Computed values

Task: estimate the SevenNet-l3i5 (machine-learned potential) result for BaBi2Sc2O7 (R32).
Answer: formation energy per atom -2.33 eV per atom

Q: What does r2SCAN+rVV10 give for N2S3Cl2 (P21)?
A: The formation energy per atom is 0.13 eV per atom.

Task: estimate the optPBE-vdW result for Hf$_2$TiS$_2$Se$_4$ (C2/m).
Answer: formation energy per atom -1.42 eV per atom

Q: What does r2SCAN give for La2CuAgAs2O2 (No. 115)?
A: The formation energy per atom is -1.86 eV per atom.

Task: estimate the r2SCAN result for CuTa3S6 (P6322).
Answer: formation energy per atom -1.11 eV per atom

Task: estimate the r2SCAN result for Cu$_2$AlO$_2$ (P-3m1).
Answer: formation energy per atom -1.72 eV per atom

Q: What does r2SCAN give for SrMg$_5$ (P6/mmm)?
A: The formation energy per atom is -0.05 eV per atom.

Q: What does HSE06 give for CaCoC (P4/nmm) (remark: doubtful: it includes the strain energy of another functional's geometry)?
A: The formation energy per atom is 0.15 eV per atom.

Q: What does r2SCAN give for Mg$_3$InN$_3$ (R-3m)?
A: The formation energy per atom is -0.65 eV per atom.

Q: What does r2SCAN give for Fe$_5$CoPt$_6$ (Immm)?
A: The formation energy per atom is -0.33 eV per atom.

Task: estimate the r2SCAN result for Sr$_3$IrCu (Pmmn).
Answer: formation energy per atom -0.12 eV per atom

Task: estimate the PET-OMat-S (machine-learned potential) result for URe2 (Fd-3m).
Answer: formation energy per atom 0.04 eV per atom

Task: estimate the r2SCAN result for SrZn2As2 (P-3m1).
Answer: formation energy per atom -0.81 eV per atom

Q: What does r2SCAN give for Mn$_2$CrSe$_4$ (P1)?
A: The formation energy per atom is -0.73 eV per atom.

Task: estimate the r2SCAN result for Ba$_2$Mg (I4/mmm).
Answer: formation energy per atom -0.04 eV per atom

Q: What does r2SCAN+rVV10 give for SbF3 (Ama2)?
A: The formation energy per atom is -2.51 eV per atom.
As measured, it has a formation enthalpy of -909 kJ/mol (298 K).

Task: estimate the r2SCAN+rVV10 result for Sb$_{11}$S$_{18}$ (P1).
Answer: formation energy per atom -0.22 eV per atom

Task: estimate the r2SCAN+rVV10 result for RbNaSrCl$_4$ (P2$_1$/m).
Answer: formation energy per atom -2.44 eV per atom

Q: What does r2SCAN give for Y3RhPt2AlSn2 (Amm2)?
A: The formation energy per atom is -1.13 eV per atom.

Task: estimate the r2SCAN result for IrSiS (P2$_1$/c).
Answer: formation energy per atom -0.72 eV per atom

Task: estimate the r2SCAN result for Mg2RhZn3 (R-3m).
Answer: formation energy per atom -0.40 eV per atom

Q: What does MS0 give for Ti$_3$In$_3$Al$_2$ (P-62m) (remark: doubtful: it includes the strain energy of another functional's geometry)?
A: The formation energy per atom is -0.27 eV per atom.

Q: What does r2SCAN+rVV10 give for KSnAs (P6$_3$mc)?
A: The formation energy per atom is -0.50 eV per atom.

Task: estimate the PBEsol result for Sr$_2$PtCu (R3m).
Answer: formation energy per atom -0.44 eV per atom